HSE06 gives C32H26O8 in P-1 a theoretical lowest direct bandgap of 2.53 eV and a bandgap calculated with spin–orbit coupling (SOC) of 2.49 eV. PBEsol predicts that ZrCo2Sb2 in P-3m1 (at 6 GPa) has a V/N of 17.1 Å3/atom. PET-OMat-S (machine-learned potential) gives TaPd2Ni in I4/mmm an arithmetic mean of the Voigt and Reuss shear moduli of 83.92 GPa, an E_VRH of 223.0 GPa, an elastic stiffness c11 of 279.9 GPa, an elastic stiffness c12 of 203.2 GPa, an elastic stiffness c13 of 164.7 GPa and an elastic stiffness c33 of 328.0 GPa. r2SCAN gives GeHfN4V in P4122, no. 91 a largest atomic magnetic moment of 0.68 μ_B, a μ_0M_s of 0.00 T, an abs(P(EF)) of 0.00 % and a lowest energy among non-FM spin configurations, referenced to FM of -34.6 meV per magnetic atom.